First-principles data

trigonal MoW₂S₆ in P3m1, #156 was studied in PET-MAD-S 1.6+D3(BJ) (machine-learned potential), where its volume of the conventional unit cell (Z = 1) equals 160.6 Å³.
Within PET-OMAD-S (machine-learned potential), Sc6Sn2SiTe3 in C2/m is found to have a volume of the conventional unit cell of 571.7 Å³ and a number of formula units Z of 2.
trigonal SnCdSb₂ in P3m1, #156 was studied in r²SCAN+rVV10, where its volume of the conventional unit cell equals 138.5 Å³, its number of atoms in the cell equals 4 and its volume per atom equals 34.63 Å³.
La2Zn5Ga3 in P-4m2 was studied in SOGGA, where its volume of the conventional unit cell (10 atoms) equals 187.5 Å³ and its volume per atom equals 18.75 Å³.
Within r²SCAN+rVV10, rhombohedral GaSrSbO in R3m, #160 is found to have a volume of the conventional unit cell (hexagonal axes) of 280.4 Å³ and a number of atoms in the cell of 12.
Within PET-MAD-S 1.6+D3(BJ) (machine-learned potential), rhombohedral Ru₄Ge₃Pb in R3, #146 is found to have a volume of the conventional unit cell (hexagonal axes) of 367.7 Å³, a number of formula units Z of 3 and a volume per atom of 15.32 Å³.
cubic GaNiPdTi in F4̄3m, #216 was studied in MACE-MPA-0 (machine-learned potential), where its volume of the conventional unit cell equals 225.3 Å³, its number of formula units Z equals 4 and its volume per atom equals 14.08 Å³.
Within HSE, Au8Sn in I4/mmm is found to have a volume of the conventional unit cell (18 atoms) of 326.4 Å³.